First-principles data

Crystal & Symmetry & Method & Result \\
\hline
CrGa$_2$ & I4/mmm, tetragonal & r2SCAN & conventional cell volume 94.38 Å³; number of atoms in the cell 6 \\
CaGdLuO4 & Pnma & r2SCAN & conventional cell volume 377.2 Å³; number of formula units Z 4; volume per atom 13.47 Å³ \\
Sr$_2$ZnCdO$_2$Se$_2$ & Cm, monoclinic & PBEsol & conventional cell volume 348.8 Å³; number of atoms in the cell 16 \\
Cd$_4$SSe$_3$ & P4/mmm, tetragonal & LDA & conventional cell volume 170.5 Å³; number of formula units Z 1; volume per atom 21.32 Å³ \\